First-principles data

zirconium silicate (ZrSiO4) [Pmma, orthorhombic] by MACE-MPA-0 (machine-learned potential) → cell volume V (12 atoms) 284.6 Å³
Cd3 Hg2 S1 Se4 [R3m, rhombohedral] by vdW-DF3-opt1 → unit cell volume (hexagonal axes) 844.7 Å³, number of formula units Z 3
Cs2ZrPAs [Immm] by PBEsol (remark: doubtful: it relaxed to a cell whose proportions differ from the given one's by over 8%) → unit cell volume (10 atoms) 362.2 Å³
Au3 Si1 [Pm-3m, cubic] by MACE-MPA-0 (machine-learned potential) → cell volume V 69.78 Å³, number of atoms in the cell 4
Mo2 Nb1 S8 Ti1 [P3m1, trigonal] by GFN1-xTB (tight binding) → cell volume V 206.0 Å³, number of formula units Z 1
Ba1 Ga2 Te4 [Cccm, orthorhombic] by r2SCAN+rVV10 → volume of the conventional unit cell (28 atoms) 977.8 Å³
Pb2 Si3 Sn3 [P3m1, trigonal] by WC → unit-cell volume 245.5 Å³, number of formula units Z 1
Mg2 Pd1 Pr1 Sn1 [I4/mmm, tetragonal] by PBEsol → volume of the conventional unit cell 446.6 Å³, number of atoms in the cell 20, volume per atom 22.33 Å³
Ca1 O4 Ru1 [P-1, triclinic] by HSE06 → cell volume V (Z = 2) 155.8 Å³
Ba2 Cu1 Zn1 [P63/mmc, hexagonal] by rev-vdW-DF2 → cell volume (Z = 2) 288.9 Å³, volume per atom 36.11 Å³
NASICON-type silver titanium phosphate by r²SCAN → cell volume (hexagonal axes) 1393 Å³, number of atoms in the cell 108
Al1 Ga5 Mn4 Ru2 [I4mm, tetragonal] by r²SCAN (remark: not the ground state) → unit cell volume 338.8 Å³, number of atoms in the cell 24, volume per atom 14.12 Å³
Ca2PtCu3Ga4 [P-4m2] by r²SCAN → unit cell volume 176.4 Å³, number of atoms in the cell 10
Al1 Sb1 Te1 Zn1 [R3m, rhombohedral] by r²SCAN → unit cell volume (hexagonal axes, Z = 3) 348.6 Å³
N3 Sc2 Sn3 Ti4 [C2/c, monoclinic] by r²SCAN → unit cell volume (Z = 4) 728.2 Å³, volume per atom 15.17 Å³
niobium pentoxide (Nb2O5) [Pmmn, orthorhombic] by MACE-MPA-0 (machine-learned potential) → unit cell volume (Z = 2) 206.1 Å³
CoAgCu [Imm2] by PET-OMat-S (machine-learned potential) → volume of the unit cell 81.81 Å³, number of atoms in the cell 6
ordered InP0.5As0.5 [P-4m2, tetragonal] by r²SCAN → volume of the conventional unit cell 108.3 Å³, number of atoms in the cell 4, volume per atom 27.09 Å³
Zr3Co [Cmcm] by EAM (force field) (remark: doubtful: it relaxed to a cell whose proportions differ from the given one's by over 8%) → unit cell volume 311.6 Å³, number of formula units Z 4
Bi3 Cs1 Se5 [Pnma, orthorhombic] by BEEF-vdW → unit-cell volume (Z = 4) 1261 Å³
Hf2 O8 Ti1 Zr1 [Immm, orthorhombic] by LDA → unit cell volume 280.1 Å³, number of formula units Z 2
Al1 Sn2 Y1 [I4/mmm, tetragonal] by r²SCAN → cell volume V (Z = 2) 188.7 Å³, volume per atom 23.58 Å³
Hf1 Si4 Zr3 [Pm, monoclinic] by PET-OMAD-S (machine-learned potential) → unit cell volume 137.1 Å³, number of formula units Z 1
NiIr3 [Pm-3m] by MACE-MPA-0 (machine-learned potential) → cell volume (Z = 1) 55.19 Å³
As1 Hg4 I1 [P4/nbm, tetragonal] by r2SCAN+rVV10 → conventional cell volume (Z = 2) 362.4 Å³
Gd3 Ir1 Rh2 Sn3 [P-62m, hexagonal] by r²SCAN → unit cell volume 193.0 Å³, number of formula units Z 1, volume per atom 21.44 Å³
Ca4Ga3Te [Cmcm] by PBE → unit cell volume 906.2 Å³, number of formula units Z 4
Ba2 Cr1 O6 Ru1 [R-3m, rhombohedral] by r2SCAN+U → conventional cell volume (hexagonal axes) 798.0 Å³, number of atoms in the cell 60
Ag2MnGaS4 [I-4] by r²SCAN → volume of the conventional unit cell 345.9 Å³, number of formula units Z 2, volume per atom 21.62 Å³
chalcopyrite zinc silicon arsenide by HSE06 → unit cell volume 346.6 Å³, number of formula units Z 4
Cl6 K1 Li1 Mn1 [P312, trigonal] by r²SCAN → unit cell volume 235.9 Å³, number of formula units Z 1
Bi5 In1 Ti3 [P6/mmm, hexagonal] by r2SCAN+rVV10 → volume of the unit cell 252.1 Å³, number of atoms in the cell 9